{"formula": "TlK", "sg": "Cmce", "xc": "DFT (r2SCAN)", "shear modulus G [GPa]": 4.2, "Young modulus [GPa]": 11.3, "Poisson ratio (ν)": 0.34, "crystallographic density Dx [g/cm^3]": 5.04, "modulus of hydrostatic compression [GPa]": 11.7, "universal anisotropy index (5G_V/GR + KV/KR − 6)": 8.2}
{"formula": "Sn2Sb2Se5", "sg": "P-3m1", "xc": "r²SCAN+rVV10", "shear modulus G [GPa]": 24, "Young modulus [GPa]": 61}
{"formula": "In6LaCa", "sg": "P4/mmm", "xc": "DFT (r2SCAN)", "shear modulus G [GPa]": 26.4, "Young modulus [GPa]": 67.0, "Poisson ratio (ν)": 0.27, "crystallographic density Dx [g/cm^3]": 6.83, "modulus of hydrostatic compression [GPa]": 48.2, "universal anisotropy index (5G_V/GR + KV/KR − 6)": 0.13}
{"formula": "AuBaSb3", "sg": "P2_1/m", "xc": "r²SCAN+rVV10", "shear modulus G [GPa]": 18.4, "Young modulus [GPa]": 49.3, "Poisson ratio (ν)": 0.34, "crystallographic density Dx [g/cm^3]": 7.94, "modulus of hydrostatic compression [GPa]": 50.8, "universal anisotropy index (5G_V/GR + KV/KR − 6)": 0.87}
{"formula": "FePO4·2H2O", "sg": "P2_1/c", "xc": "r²SCAN+U", "shear modulus G [GPa]": 36.1, "Young modulus [GPa]": 91.9, "Poisson ratio (ν)": 0.27, "crystallographic density Dx [g/cm^3]": 2.73, "modulus of hydrostatic compression [GPa]": 64.6, "universal anisotropy index (5G_V/GR + KV/KR − 6)": 0.64, "experiment": "density = 2.76 g/cm³ (phosphosiderite)"}
{"formula": "YCaNTe", "sg": "R3m", "xc": "r²SCAN+rVV10", "shear modulus G [GPa]": 51, "Young modulus [GPa]": 126}
{"formula": "ScZr3", "sg": "P63/mmc", "xc": "DFT (r2SCAN)", "shear modulus G [GPa]": 47, "Young modulus [GPa]": 118}
{"formula": "AgScZrSe4", "sg": "Imma", "xc": "r²SCAN+rVV10", "shear modulus G [GPa]": 18.8, "Young modulus [GPa]": 51.7, "Poisson ratio (ν)": 0.37, "crystallographic density Dx [g/cm^3]": 5.33, "modulus of hydrostatic compression [GPa]": 67.6, "universal anisotropy index (5G_V/GR + KV/KR − 6)": 0.96}